First-principles data

Formula	Space group	System	Functional	Remark	Result
Ti4IrC2	Cmcm	-	r2SCAN meta-GGA	-	density of electronic states at εF 0.35 per eV per atom
Na3PrI6	C2	-	r²SCAN+rVV10	4f levels left out	energy above the ground-state hull 28 meV per atom; crystallographic density Dx 4.18 g/cc; heat of formation with spin-orbit effects included -1.505 eV/atom
C3H3F3LiNO3S	P21/c	-	r²SCAN+rVV10	-	ratio of bulk to shear moduli (K/G) 1.80; longitudinal sound velocity vL 3.46 km/s; shear wave velocity 1.96 km/s; mean sound velocity vm 2.18 km/s; TD 285 K; amorphous limit of the lattice thermal conductivity 0.80 W/m·K
NiNb2O6	P321	-	r²SCAN+U	-	stiffness coefficient c11 301 GPa; stiffness coefficient c12 128 GPa; stiffness coefficient c13 153 GPa; stiffness coefficient c33 324 GPa; stiffness coefficient c44 111 GPa; stiffness coefficient c14 0.4 GPa
C6H4CuN6O4	C2/m	-	r²SCAN+rVV10	-	ΔHf 0.01 eV/atom
film of CdSe(110) (F-43m) on CrSi2(10-10) (P6222)	-	-	r²SCAN+rVV10	-	smallest cross-interface atomic separation 2.37 Å
BaAuSF	Cmme	europium at the barium position	DD-RSH-CAM	-	(+/0) thermodynamic transition level above the valence band edge 0.59 eV; (+/0) thermodynamic transition level below the conduction band edge 2.56 eV
melt-quenched amorphous Ge29Se38Te33	-	-	r²SCAN with HSE06's shift	a learned potential made the glass; this method failed a lab check: Tauc gap, between like materials	theoretical E_Tauc 0.932 eV